Calculated properties

We ran HISS on Sn2Bi2Te5 [Cm] and found that its volume of the conventional unit cell (Z = 2) is 633.2 Å³ and its volume per atom is 35.18 Å³.
We ran DFT (r2SCAN) on Li2ZnGeTe4 [I-42m] and found that its volume of the conventional unit cell (Z = 2) is 472.3 Å³ and its volume per atom is 29.52 Å³.
When Y2NiN2 [I4/mmm] is calculated with DFT (r2SCAN), the volume of the conventional unit cell (10 atoms) is 142.7 Å³ and the volume per atom is 14.27 Å³.
We ran MACE-MPA-0 (machine-learned potential) on L12 NiPt3 and found that its volume of the conventional unit cell is 58.49 Å³ and its number of atoms in the cell is 4.